Crystal & Symmetry & Theory & Remark & Result \\
\hline
orthorhombic MoNi$_{3}$O$_{10}$Te$_{2}$ & P2$_{1}$2$_{1}$2$_{1}$ & r²SCAN+U & - & elastic constant (C11) 144 GPa; elastic constant (C12) 32.1 GPa; elastic constant (C13) 32.5 GPa; elastic constant (C22) 98.2 GPa; elastic constant (C23) 26.5 GPa; elastic constant (C33) 78.0 GPa \\
Ba2BiAlS5 & Cmc21 & r²SCAN+rVV10 and r²SCAN & - & elastic constant (C11) 96.6 GPa; elastic constant (C12) 30.3 GPa; elastic constant (C13) 37.0 GPa; elastic constant (C22) 66.6 GPa; elastic constant (C23) 36.1 GPa; elastic constant (C33) 62.3 GPa \\
tetragonal BaFe$_{4}$O$_{12}$Sb$_{2}$ & I4/m & r²SCAN+U & elastically unstable & elastic constant (C11) 161 GPa; elastic constant (C12) 133 GPa; elastic constant (C13) 91.8 GPa; elastic constant (C33) 311 GPa; elastic constant (C44) 66.5 GPa; elastic constant (C66) 47.0 GPa \\
orthorhombic As$_{2}$Cs$_{2}$KY & Ibam & r²SCAN+rVV10 & - & elastic constant (C44) 5.2 GPa; elastic constant (C55) 12.1 GPa; elastic constant (C66) 4.2 GPa \\
orthorhombic Al$_{2}$La$_{3}$ & Immm & r2SCAN meta-GGA & - & elastic constant (C11) 92.1 GPa; elastic constant (C12) 30.6 GPa; elastic constant (C13) 29.5 GPa; elastic constant (C22) 109 GPa; elastic constant (C23) 31.5 GPa; elastic constant (C33) 54.5 GPa \\
monoclinic Al$_{2}$La$_{8}$Ni & C2/m & r2SCAN meta-GGA & - & elastic constant (C46) 2.8 GPa \\
monoclinic F$_{12}$Fe$_{4}$Zn & C2/m & r²SCAN+U & - & elastic constant (C11) 95.1 GPa; elastic constant (C12) 30.5 GPa; elastic constant (C13) 59.3 GPa; elastic constant (C22) 143 GPa; elastic constant (C23) 34.9 GPa; elastic constant (C33) 138 GPa \\
monoclinic C$_{3}$Cr$_{2}$Er$_{2}$ & C2/m & r2SCAN meta-GGA & - & elastic constant (C46) 18.8 GPa \\
tetragonal CuSi$_{2}$Zr & P4/nmm & r2SCAN meta-GGA & - & elastic constant (C11) 244 GPa; elastic constant (C12) 94.7 GPa; elastic constant (C13) 92.9 GPa; elastic constant (C33) 193 GPa; elastic constant (C44) 117 GPa; elastic constant (C66) 114 GPa \\
triclinic C$_{34}$H$_{24}$N$_{6}$O$_{10}$Zn$_{2}$ & P$\bar{1}$ & r²SCAN+rVV10 & - & elastic constant (C44) 18.6 GPa; elastic constant (C55) 2.8 GPa; elastic constant (C66) 5.9 GPa; elastic constant (C14) 3.3 GPa; elastic constant (C15) 0.0 GPa; elastic constant (C16) -2.0 GPa \\
BaSrLaBiO6 & P-1 & r2SCAN meta-GGA & - & elastic constant (C24) -1.8 GPa; elastic constant (C25) -5.9 GPa; elastic constant (C26) 4.7 GPa; elastic constant (C34) -4.9 GPa; elastic constant (C35) 4.1 GPa; elastic constant (C36) 0.5 GPa \\
skutterudite Co2Ge3Te3 & R-3 & r2SCAN meta-GGA & - & elastic constant (C11) 181 GPa; elastic constant (C12) 42.6 GPa; elastic constant (C13) 51.7 GPa; elastic constant (C33) 172 GPa; elastic constant (C44) 75.6 GPa; elastic constant (C14) 10.5 GPa \\
Bi(TeO3)F & Pca21 & r2SCAN meta-GGA & - & elastic constant (C44) 9.1 GPa; elastic constant (C55) 34.0 GPa; elastic constant (C66) 20.2 GPa \\
orthorhombic AuCuGa & Ama2 & r2SCAN meta-GGA & - & elastic constant (C44) 28.8 GPa; elastic constant (C55) 32.6 GPa; elastic constant (C66) 21.7 GPa \\
monoclinic MnSc$_{5}$ & C2/m & r2SCAN meta-GGA & - & elastic constant (C46) -0.7 GPa \\
antiperovskite AlCe$_{3}$N & Pm$\bar{3}$m & r2SCAN meta-GGA & - & elastic constant (C11) 116 GPa; elastic constant (C12) 12.9 GPa; elastic constant (C44) 44.8 GPa \\
Ba2LaAl2As4 & C2/m & r²SCAN+rVV10 & - & elastic constant (C11) 97.7 GPa; elastic constant (C12) 27.1 GPa; elastic constant (C13) 25.6 GPa; elastic constant (C22) 75.8 GPa; elastic constant (C23) 36.5 GPa; elastic constant (C33) 80.6 GPa \\
tetragonal H$_{4}$K$_{2}$Mg & I4/mmm & r2SCAN meta-GGA & - & elastic constant (C11) 51.5 GPa; elastic constant (C12) 14.0 GPa; elastic constant (C13) 11.5 GPa; elastic constant (C33) 43.9 GPa; elastic constant (C44) 15.2 GPa; elastic constant (C66) 30.3 GPa \\
tetragonal Se$_{4}$SnY$_{5}$ & I4/m & r²SCAN+rVV10 & - & elastic constant (C16) 27.3 GPa \\
Ti5MnPt6 & Immm & r2SCAN meta-GGA & - & elastic constant (C44) 113 GPa; elastic constant (C55) 146 GPa; elastic constant (C66) 115 GPa \\
monoclinic AlCuPt & C2/m & r2SCAN meta-GGA & - & elastic constant (C44) 69.3 GPa; elastic constant (C55) 44.2 GPa; elastic constant (C66) 86.6 GPa; elastic constant (C15) 38.7 GPa; elastic constant (C25) -14.1 GPa; elastic constant (C35) -28.7 GPa \\
SrPtTeO6 & P312 & r2SCAN meta-GGA & - & elastic constant (C11) 228 GPa; elastic constant (C12) 118 GPa; elastic constant (C13) 63.2 GPa; elastic constant (C33) 114 GPa; elastic constant (C44) 44.4 GPa; elastic constant (C15) -13.1 GPa \\
C12H32Se2Si4 & P-1 & r²SCAN+rVV10 & - & elastic constant (C45) -1.1 GPa; elastic constant (C46) -1.0 GPa; elastic constant (C56) -0.2 GPa \\
hexagonal Au$_{2}$LaPt$_{3}$ & P6/mmm & r2SCAN meta-GGA & - & elastic constant (C11) 249 GPa; elastic constant (C12) 121 GPa; elastic constant (C13) 111 GPa; elastic constant (C33) 309 GPa; elastic constant (C44) 44.4 GPa \\
cubic Ba$_{4}$Ni & Pm$\bar{3}$m & r2SCAN meta-GGA & - & elastic constant (C11) 22.1 GPa; elastic constant (C12) 8.6 GPa; elastic constant (C44) 9.0 GPa \\
tetragonal LaRu$_{2}$Si$_{2}$Y & P4mm & r2SCAN meta-GGA & - & elastic constant (C11) 205 GPa; elastic constant (C12) 70.2 GPa; elastic constant (C13) 52.6 GPa; elastic constant (C33) 88.7 GPa; elastic constant (C44) 34.4 GPa; elastic constant (C66) 104 GPa \\
triclinic Bi$_{4}$O$_{7}$ & P$\bar{1}$ & r2SCAN meta-GGA & - & elastic constant (C45) -12.6 GPa; elastic constant (C46) -0.3 GPa; elastic constant (C56) 4.7 GPa \\
orthorhombic Cd$_{2}$KSb$_{3}$Sr$_{2}$ & Pnma & r²SCAN+rVV10 & - & elastic constant (C11) 63.3 GPa; elastic constant (C12) 18.2 GPa; elastic constant (C13) 17.5 GPa; elastic constant (C22) 77.3 GPa; elastic constant (C23) 22.3 GPa; elastic constant (C33) 64.2 GPa \\
Ba4AlNbO8 & P21/c & r2SCAN meta-GGA & - & elastic constant (C46) 2.4 GPa \\
C13H7Cl2FO2 & P21 & r²SCAN+rVV10 & - & elastic constant (C11) 32.0 GPa; elastic constant (C12) 7.3 GPa; elastic constant (C13) 9.5 GPa; elastic constant (C22) 14.6 GPa; elastic constant (C23) 9.6 GPa; elastic constant (C33) 13.7 GPa \\
monoclinic CsF$_{4}$V & P2/c & r²SCAN+U & - & elastic constant (C46) -0.7 GPa \\
monoclinic Cl$_{6}$K$_{2}$RbTl$_{3}$ & C2/m & r²SCAN+rVV10 & - & elastic constant (C11) 48.9 GPa; elastic constant (C12) 7.8 GPa; elastic constant (C13) 10.1 GPa; elastic constant (C22) 32.8 GPa; elastic constant (C23) 25.1 GPa; elastic constant (C33) 31.7 GPa \\